At the r2SCAN meta-GGA level, monoclinic Ba2Ca2Zn2AsPBi2 [#8] shows a mean atomic volume of 30 Å3/atom.
At the r2SCAN meta-GGA level, tetragonal Rh2Pt9Ag [#123] shows a mean atomic volume of 15 Å3/atom.
At the DFT (PBEsol) level, Sr3BN3 [P4/mmm] (remark: doubtful) shows a lattice thermal conductivity κ_L along c at 300 K of 3.115 W/(m·K).
According to r2SCAN meta-GGA, rhombohedral Mn3PaSe6 [#146] has a n(Mn 3d) per atom summed over filled states of 5.3, an occupied Mn 3d band center relative to the Fermi level of -3.44 eV, a n(Pa 6d) per atom summed over filled states of 2.7, a n(Pa 5f) per atom summed over filled states of 1.7, an occupied Pa 5f band center relative to the Fermi level of -1.49 eV and a n(Se 4p) per atom summed over filled states of 4.7.
At the vdW-DF3-opt2 level, ZrPdSn [F-43m] shows a net magnetic moment μ of 0.0 μB/atom.
According to HSE06 hybrid DFT, Li on Be's site in ZnBeTe2 [Pmn21] has an acceptor ionization energy (0/−1) of 0.06 eV and a (0/−1) charge transition level below the CBM of 2.51 eV.
At the HSE06 hybrid DFT level, rhombohedral Cs6PdSb2 [#166] shows a calculated direct band gap of 0.74 eV, a calculated E_g (with SOC) of 0.37 eV and a calculated E_g^dir (with SOC) of 0.58 eV.
At the SOGGA level, hexagonal PtSn shows a minimum optical phonon frequency ω_min at the Γ point (imaginary modes negative) of 80.65 cm^-1.
According to TASK, AgC2N3 [Cmcm] (-1% uniaxial strain along [001]) (remark: doubtful) has a harmonic average of the effective mass of holes over crystal directions of 1.066 mₑ.
According to r²SCAN+rVV10, NbS2Br2 [P-1] (at 600 K) has an intragrain lattice thermal conductivity along a for a grain size of 100 nm of 2.8 W/(m·K), a κ_L along b in a single 100 nm grain of 2.8 W/(m·K) and a κ_L ∥ c (within one 100 nm grain) of 0.75 W/(m·K).
According to r2SCAN meta-GGA, monoclinic Ag2UO2F4 [#12] has a shortest U–O distance of 1.82 Å, a shortest U–F distance of 2.23 Å and a shortest Ag–O distance of 2.37 Å.
According to r2SCAN meta-GGA, orthorhombic Ca2Co5Si4 [#69] has a net magnetic moment μ of 0.0 μB/atom.
According to r2SCAN meta-GGA, Y2ScZn3 [P-3m1] has a calculated bandgap energy of 0.0 eV.
According to PET-OMAD-S (machine-learned potential), rhombohedral ZnGePAs [#160] has a mean atomic volume of 21 Å3/atom.
At the r2SCAN meta-GGA level, orthorhombic ZrTi2N4 [#63] shows a G-modulus of 167 GPa, an E-modulus of 413 GPa, a lateral contraction ratio ν of 0.23, a ρ of 5.56 g/cc, a bulk modulus of elasticity of 258 GPa and a universal anisotropy index A^U of 0.29.
At the r²SCAN+rVV10 level, bilayer AgGaP2Se6 (remark: this method failed a lab check: work of separation) shows a separation work of 0.262 J m⁻².
At the r²SCAN+rVV10 level, monoclinic SrPtAuBi2 [#11] shows a density of states at the Fermi energy including spin-orbit interaction of 0.46 per eV per atom.
According to r²SCAN50, monoclinic RbH2PO3S [#8] (same cell size and shape as KH2PO3S) has a calculated bandgap energy of 9.0 eV.
According to r2SCAN meta-GGA, Sc3TaIr4 [I4/mmm] has a mean atomic volume of 17 Å3/atom.
At the r2SCAN meta-GGA level, monoclinic InNbO4 (indium orthoniobate) [#12] (temperature: 600 K) shows an intragrain lattice thermal conductivity along a for a grain size of 100 nm of 2.1 W/(m·K), a κ_L along b in a single 100 nm grain of 4.1 W/(m·K) and a κ_L ∥ c (within one 100 nm grain) of 2.1 W/(m·K).
According to vdW-DF2, zinc-blende CdTe [F-43m] has a G_iso of 11.0 GPa, a Young's modulus (isotropic average) of 29.2 GPa, a Poisson coefficient ν in the isotropic approximation of 0.333, an elastic stiffness coefficient c11 of 37.9 GPa, an elastic stiffness coefficient c12 of 24.7 GPa and an elastic stiffness coefficient c13 of 24.7 GPa. Experiment gives it a shear modulus of 14 GPa (polycrystal, 298 K), a Young's modulus of 36.52 GPa (cubic), a Poisson's ratio of 0.4, a C11 of 53.3 GPa (single crystal, 293 K, ultrasonic) and a C12 of 36.8 GPa (cubic, single crystal).
According to r2SCAN meta-GGA, orthorhombic NbMoB2 [#26] has a Nb-site V_zz of -1.57 ×10²¹ V/m², a η of the EFG at Nb of 0.50, a magnitude of the Nb quadrupole coupling constant of 12.2 MHz, a highest-frequency Nb NQR line of 1.99 MHz, a Mo-site V_zz of 2.11 ×10²¹ V/m² and a η of the EFG at Mo of 0.36.
According to r²SCAN+rVV10 shifted to the HSE06 gap, orthorhombic AuInTe2 [#60] has a n_∞ of 3.14, an ε_∞ of 9.86, a real refractive index (589 nm) of 3.83, a Δn(λ → ∞) of 0.077, a Δn at 589 nm of 0.083 and a direct optical absorption onset E_onset at 1 μm⁻¹ of 1.86 eV. In experiments on AuInTe2 (chalcopyrite, I-42d), the refractive index is 3.3 (film, at 650 nm).
At the r²SCAN+rVV10 with HSE06 band edges level, ZrO2 (001) (P42/nmc)/La2SiO5 (100) (P21/c) shows a band offset VBM(film) − VBM(substrate) of -0.92 eV and a band offset CBM(film) − CBM(substrate) of -1.47 eV.